DFT results

As4In8NP3 (space group R3m, #160); DFT-r2SCAN; unit cell volume (hexagonal axes) 1229 Å³; number of formula units Z 3
Ge3MoSr3V2 (space group Pmma, #51); DFT-r2SCAN; unit cell volume (72 atoms) 1701 Å³
F6PtRb2 (space group P-3m1, #164); PET-MAD-S 1.6+D3(BJ) (machine-learned potential); unit cell volume 142.7 Å³; number of atoms in the cell 9
CdPb5Se3Te3 (space group P3m1, #156); PET-MAD-S 1.6 (machine-learned potential); unit cell volume (Z = 1) 372.2 Å³
Ag5Sn (space group Cmmm); DFT-PBEsol; unit cell volume (12 atoms) 211.4 Å³
ordered CdSe0.5S0.5 (space group P-4m2, #115); DFT-PBE; unit cell volume (4 atoms) 110.7 Å³
S (space group Cmme, #67); rVV10 (remark: doubtful: it relaxed to a cell whose proportions differ from the given one's by over 8%); unit cell volume (8 atoms) 196.0 Å³; volume per atom 24.50 Å³
LaLuNb2S8 (space group I-4, #82); PET-OMAD-S (machine-learned potential); unit cell volume 542.5 Å³; number of formula units Z 2
Ga3Ir2Pd (space group P4/mmm, #123); DFT-HSE06; unit cell volume (Z = 1) 84.57 Å³
B4Co3Fe (space group Pm, #6); DFT-r2SCAN; unit cell volume (8 atoms) 61.44 Å³
L12 Pt3Ga (space group Pm-3m); DFT-r2SCAN; unit cell volume 59.68 Å³; number of atoms in the cell 4
NbS8WZr2 (space group P3m1, #156); HSE06+D3(BJ); unit cell volume (Z = 1) 230.9 Å³
ordered Cs0.5Li0.5Cl (space group P4/nmm, #129); DFT-PBEsol; unit cell volume (8 atoms) 219.8 Å³
Ta5Fe (space group P4/mmm); DFT-r2SCAN; unit cell volume 101.2 Å³; number of formula units Z 1; volume per atom 16.86 Å³
CsF2 (space group I4/mmm, #139); DFT-PBEsol; unit cell volume (Z = 2) 122.7 Å³
B2 CaHg; DFT-r2SCAN; unit cell volume (Z = 1) 52.94 Å³; volume per atom 26.47 Å³
K4Pu3SbTe8 (space group R-3m, #166); r2SCAN+rVV10; unit cell volume (hexagonal axes, 48 atoms) 1740 Å³
C2NbZr (space group I41/amd, #141); DFT-r2SCAN; unit cell volume (Z = 4) 193.3 Å³
PtSnTe6Ti (space group P3m1, #156); optB88-vdW; unit cell volume 259.8 Å³; number of formula units Z 1
Al2CrMnPt4 (space group P4/mmm, #123); DFT-r2SCAN (remark: not the ground state); unit cell volume 116.5 Å³; number of atoms in the cell 8
ScHf5N5 (space group C2/m); r2SCAN+rVV10; unit cell volume (Z = 2) 274.1 Å³
Ba6GaN5 (space group P63/mcm); DFT-PBE; unit cell volume 603.9 Å³; number of atoms in the cell 24
HfSbTi2 (space group P4/mmm, #123); DFT-PBEsol; unit cell volume 74.37 Å³; number of formula units Z 1
B1 CdO; DFT-PBEsol; unit cell volume (8 atoms) 104.3 Å³; volume per atom 13.04 Å³